PET-OMat-S (machine-learned potential) gives Fe3Co [Pmm2] a volume of the conventional unit cell of 42.04 Å³ and a number of atoms in the cell of 4.
PET-MAD-S 1.6 (machine-learned potential) gives BaCaBiF [P4/nmm] a unit cell volume (Z = 2) of 243.7 Å³.
r²SCAN gives KTlBa5Nb8O26 [C2/m] a unit cell volume (Z = 2) of 1282 Å³.
PET-OMat-S (machine-learned potential) gives Ni4CuAgAl6 [C2/m] a unit-cell volume of 310.0 Å³ and a number of formula units Z of 2.
GFN1-xTB (tight binding) predicts that Ge [P43212] has a unit cell volume of 268.6 Å³ and a number of atoms in the cell of 12.
revTPSS predicts that HfZr5C6 [C2/m] has a unit cell volume (24 atoms) of 308.4 Å³ and a volume per atom of 12.85 Å³.
GGA-PBE predicts that Ru2Cu [P4/mmm] has a cell volume V of 46.67 Å³ and a number of formula units Z of 1.
LDA predicts that In2S3 [R-3m] has a unit-cell volume (hexagonal axes) of 317.3 Å³ and a number of formula units Z of 3.
GGA-PBEsol gives Pb4SnS4Te [R3m] a conventional cell volume (hexagonal axes) of 800.4 Å³, a number of formula units Z of 3 and a volume per atom of 26.68 Å³.
r2SCAN+rVV10 gives CuAu2TaTe4 [P-42m] a cell volume (8 atoms) of 227.1 Å³.
GGA-PBEsol predicts that GaAlAs2 [P3m1] has a unit cell volume of 91.00 Å³, a number of formula units Z of 1 and a volume per atom of 22.75 Å³.
r²SCAN gives LiH3N3C3S3Cl [R3m] a volume of the conventional unit cell (hexagonal axes, 42 atoms) of 685.3 Å³.